{"formula": "rock-salt BaO", "sg": "Fm-3m, No. 225", "xc": "r2SCAN with independent particles and HSE06's gap, at long wavelengths", "independent-particle birefringence Δn in the long-wavelength limit": 0.000, "static refractive index in the independent-particle approximation": 1.92, "observed": "refractive index 1.98 (at 589 nm, made by fusion)"}
{"formula": "monoclinic F8Hg3O2Ta2", "sg": "C2/m, No. 12", "xc": "r2SCAN+rVV10 with independent particles and HSE06's gap, at long wavelengths", "independent-particle birefringence Δn in the long-wavelength limit": 0.498, "static refractive index in the independent-particle approximation": 1.92}
{"formula": "K4ZrTe3Se", "sg": "Pnma", "xc": "r2SCAN+rVV10 with independent particles and HSE06's gap, at long wavelengths", "independent-particle birefringence Δn in the long-wavelength limit": 0.047, "static refractive index in the independent-particle approximation": 2.10}
{"formula": "hexagonal La2O2S", "sg": "P-3m1", "xc": "r2SCAN with independent particles and G0W0's gap, at long wavelengths", "independent-particle birefringence Δn in the long-wavelength limit": 0.014, "static refractive index in the independent-particle approximation": 2.07, "observed": "refractive index 2.21"}